RhGaAl2 (No. 63) by DFT-r2SCAN => main component Vzz of the EFG tensor at Rh 3.37 ×10²¹ V/m², ηQ(Rh) 0.97, main component Vzz of the EFG tensor at Ga -9.87 ×10²¹ V/m², ηQ(Ga) 0.27, size of the Ga NMR quadrupolar coupling CQ 40.8 MHz, highest ν_NQR(Ga) 20.7 MHz
LaCu5Ga7 (No. 44) by DFT-r2SCAN => main component Vzz of the EFG tensor at La 2.65 ×10²¹ V/m², ηQ(La) 1, size of the La NMR quadrupolar coupling CQ 13.2 MHz, highest ν_NQR(La) 2.53 MHz
HfTa4Nb (No. 164) by DFT-r2SCAN => main component Vzz of the EFG tensor at Hf -1.60 ×10²¹ V/m², ηQ(Hf) 0.00, size of the Hf NMR quadrupolar coupling CQ 130 MHz, highest ν_NQR(Hf) 27.9 MHz, main component Vzz of the EFG tensor at Nb 2.84 ×10²¹ V/m², ηQ(Nb) 0.00
Sr3ZnGa (Cmcm) by r2SCAN+rVV10 => main component Vzz of the EFG tensor at Zn -0.37 ×10²¹ V/m², ηQ(Zn) 0.10, size of the Zn NMR quadrupolar coupling CQ 1.08 MHz, highest ν_NQR(Zn) 0.324 MHz, main component Vzz of the EFG tensor at Ga 0.99 ×10²¹ V/m², ηQ(Ga) 0.39
Cu2Mg11O13 (No. 12) by DFT-r2SCAN => main component Vzz of the EFG tensor at Cu -16.1 ×10²¹ V/m², ηQ(Cu) 0.27, size of the Cu NMR quadrupolar coupling CQ 85.4 MHz, highest ν_NQR(Cu) 43.2 MHz
SrAg2HfF8 (No. 47) by DFT-r2SCAN => main component Vzz of the EFG tensor at Ag 4.33 ×10²¹ V/m², ηQ(Ag) 0.44, main component Vzz of the EFG tensor at Sr 6.97 ×10²¹ V/m², ηQ(Sr) 0.84, size of the Sr NMR quadrupolar coupling CQ 51.4 MHz, highest ν_NQR(Sr) 8.05 MHz
RbTl2PbBr5 (Immm) by r2SCAN+rVV10 => main component Vzz of the EFG tensor at Rb 1.05 ×10²¹ V/m², ηQ(Rb) 0.92, size of the Rb NMR quadrupolar coupling CQ 3.38 MHz, highest ν_NQR(Rb) 1.91 MHz, main component Vzz of the EFG tensor at Tl -11.1 ×10²¹ V/m², ηQ(Tl) 0.83
Sr2CoPtO6 (P21/c) by r2SCAN+U => main component Vzz of the EFG tensor at Sr 4.50 ×10²¹ V/m², ηQ(Sr) 0.64, size of the Sr NMR quadrupolar coupling CQ 33.2 MHz, highest ν_NQR(Sr) 5.34 MHz, main component Vzz of the EFG tensor at Co 14.5 ×10²¹ V/m², ηQ(Co) 0.10
SrCu4Ga4 (No. 87) by DFT-r2SCAN => main component Vzz of the EFG tensor at Sr 6.05 ×10²¹ V/m², ηQ(Sr) 0.00, size of the Sr NMR quadrupolar coupling CQ 44.6 MHz, highest ν_NQR(Sr) 7.43 MHz, main component Vzz of the EFG tensor at Cu 3.84 ×10²¹ V/m², ηQ(Cu) 0.12
Mg2RhHg2 (I4/mmm) by DFT-r2SCAN => main component Vzz of the EFG tensor at Mg 0.71 ×10²¹ V/m², ηQ(Mg) 0.00, size of the Mg NMR quadrupolar coupling CQ 3.41 MHz, highest ν_NQR(Mg) 1.02 MHz, main component Vzz of the EFG tensor at Rh 7.32 ×10²¹ V/m², ηQ(Rh) 0.00
KNa3Cu2As2 (No. 6) by DFT-r2SCAN => main component Vzz of the EFG tensor at K -1.57 ×10²¹ V/m², ηQ(K) 0.04, size of the K NMR quadrupolar coupling CQ 2.29 MHz, highest ν_NQR(K) 1.15 MHz, main component Vzz of the EFG tensor at Cu -8.57 ×10²¹ V/m², ηQ(Cu) 0.22
Na2HPO3 (No. 14) by DFT-r2SCAN => main component Vzz of the EFG tensor at H 1.74 ×10²¹ V/m², ηQ(H) 0.01, size of the H NMR quadrupolar coupling CQ 0.120 MHz, highest ν_NQR(H) 0.090 MHz, main component Vzz of the EFG tensor at P -0.53 ×10²¹ V/m², ηQ(P) 0.68
NaAlOS (No. 26) by DFT-r2SCAN => main component Vzz of the EFG tensor at S -5.64 ×10²¹ V/m², ηQ(S) 0.88, size of the S NMR quadrupolar coupling CQ 9.46 MHz, highest ν_NQR(S) 5.31 MHz
CsRbIn2Cl4 (No. 10) by r2SCAN+rVV10 => main component Vzz of the EFG tensor at Cs 1.92 ×10²¹ V/m², ηQ(Cs) 0.98, size of the Cs NMR quadrupolar coupling CQ 0.159 MHz, highest ν_NQR(Cs) 0.031 MHz, main component Vzz of the EFG tensor at Rb -1.16 ×10²¹ V/m², ηQ(Rb) 0.71
Ag3FePd3O8 (C2/m) by r2SCAN+U => main component Vzz of the EFG tensor at Fe -5.59 ×10²¹ V/m², ηQ(Fe) 0.63
C18H12BeN2O2S2 (No. 41) by r2SCAN+rVV10 => main component Vzz of the EFG tensor at N -5.38 ×10²¹ V/m², ηQ(N) 0.59, size of the N NMR quadrupolar coupling CQ 2.66 MHz, highest ν_NQR(N) 2.39 MHz, main component Vzz of the EFG tensor at Be -0.28 ×10²¹ V/m², ηQ(Be) 0.13